## CuC₄N₂H₄Cl₂ [#12]
r2SCAN+rVV10 results
formation energy from the elements: -0.2 eV/atom

## B20 cobalt monosilicide [#198]
vdW-DF-cx results
formation energy from the elements: -0.7 eV/atom
experiment: formation enthalpy = -95.9 kJ/mol (298 K)

## LiNb8O14 [Pmc21]
r2SCAN meta-GGA results
formation energy from the elements: -2.6 eV/atom

## red-phase NaCoPO4 [P21/c]
r2SCAN+U results
formation energy from the elements: -2.2 eV/atom

## ZrTi3Si3Ge [Pm]
PET-MAD-S 1.6 (machine-learned potential) results
formation energy from the elements: -0.8 eV/atom

## Co₂GeMg [#225]
r2SCAN meta-GGA results
formation energy from the elements: 0.0 eV/atom

## Fr₂NpS₄ [#139]
r2SCAN+rVV10 results
formation energy from the elements: -1.4 eV/atom

## lead hafnate (PbHfO₃) [#55]
optB88-vdW results
formation energy from the elements: -2.8 eV/atom

## NaSrNbVO6 [I4122]
r2SCAN meta-GGA results
formation energy from the elements: -2.9 eV/atom

## CdMg₂Se₄Zn [#8]
r2SCAN meta-GGA results
formation energy from the elements: -1.1 eV/atom

## AuBaNaSeTe [#3]
optPBE-vdW results
formation energy from the elements: -1.2 eV/atom

## AuNb₂Ni₂ [#127]
r2SCAN meta-GGA results
formation energy from the elements: -0.2 eV/atom

## Ca₄CsK₂P₄Rb [#107]
DFT (PBEsol) results
formation energy from the elements: -0.8 eV/atom

## Ni₂PSb [#19]
r2SCAN+rVV10 results
formation energy from the elements: -0.3 eV/atom

## Ag₂BeSnTe₄ [#82]
optB86b-vdW results
formation energy from the elements: -0.1 eV/atom

## Hf₂Se₆V [#162]
PET-OMat-S (machine-learned potential) results
remark: doubtful: it includes the strain energy of another functional's geometry
formation energy from the elements: -1.1 eV/atom